Calculated properties

When tetragonal MgNi2O4 (I41/a) is calculated with r2SCAN+U, the electric field gradient Vzz at Mg is -0.035 ×10²¹ V/m², the absolute value of the nuclear quadrupole coupling constant of magnesium is 0.169 MHz, the electric field gradient Vzz at Ni is -4.64 ×10²¹ V/m², the (Vxx − Vyy)/Vzz at the Ni site is 0.20, the absolute value of the nuclear quadrupole coupling constant of nickel is 18.2 MHz and the frequency of the uppermost Ni NQR line is 9.15 MHz.